Simulation summary

With r²SCAN, we obtain for Ti₃Fe₂In [No. 123] a stiffness coefficient c11 of 196 GPa, a stiffness coefficient c12 of 53.8 GPa, a stiffness coefficient c13 of 91.6 GPa, a stiffness coefficient c33 of 150 GPa, a stiffness coefficient c44 of 66.7 GPa and a stiffness coefficient c66 of 55.5 GPa.

Calculations on Cm₄Po₃S₄ [No. 12] with r2SCAN+rVV10 yield an E(VB) − E(VB−1) in the spin channel of the valence-band maximum of 0.31 eV.

Calculations on Sr₃CrN₃ [No. 176] with r²SCAN yield a closest Cr–N contact distance of 1.71 Å and a closest Sr–N contact distance of 2.66 Å.

With EAM (force field), we obtain for Ta2W3Mo2 [R-3m] a polycrystalline shear modulus in the Voigt-Reuss-Hill approximation of 116.6 GPa, an E_Hill of 303.8 GPa, an elastic stiffness constant C11 of 416.6 GPa, an elastic stiffness constant C12 of 181.5 GPa, an elastic stiffness constant C13 of 173.5 GPa and an elastic stiffness constant C33 of 419.9 GPa.

With r²SCAN, we obtain for Sc₂TaN₂ [No. 129] a bulk modulus K of 197 GPa.

With r²SCAN, we obtain for K₄Si₅O₁₂ [No. 82] a bulk modulus K of 17 GPa.

With r²SCAN, we obtain for Pd₂CuIn [No. 139] a closest Pd–Cu contact distance of 2.74 Å and a closest Pd–In contact distance of 2.74 Å.

Calculations on LiThPt₂Ga₂ [No. 164] with r²SCAN yield a Ga-site field-gradient asymmetry parameter of 0.00, a Ga quadrupolar coupling magnitude of 25.8 MHz and a frequency of the uppermost Ga NQR line of 12.9 MHz.

With r2SCAN+SOC, we obtain for Na₂CaZrSi₂O₇F₂ [No. 14] an energy separation of the spin-split valence bands of 0.00 meV, a spin-splitting parameter α of the valence band of 0.00 eV Å, a spin-orbit-induced spin splitting in the conduction band of 0.00 meV and a conduction-band spin-splitting coefficient α of 0.00 eV Å.

Calculations on LaOsSi [No. 129] with r²SCAN yield a Vzz(La) of -5.85 ×10²¹ V/m², a La-site field-gradient asymmetry parameter of 0.00, a La quadrupolar coupling magnitude of 29.1 MHz, a frequency of the uppermost La NQR line of 6.25 MHz, a Vzz(Si) of 0.13 ×10²¹ V/m² and a Si-site field-gradient asymmetry parameter of 0.00.

With GGA-PBEsol, we obtain for CaMgS₂O₈ [No. 164] a frequency of the lowest Γ-point optical mode (negative values denote imaginary frequencies) of -71.46 cm⁻¹, a ⟨ε∞⟩ of 2.608, a mean long-wavelength refractive index of 1.615 and a ne − no of -0.045.

Calculations on Pr7AlNb8O32 [C2] with r²SCAN yield an average volume per atom of 13.3 Å^3/atom.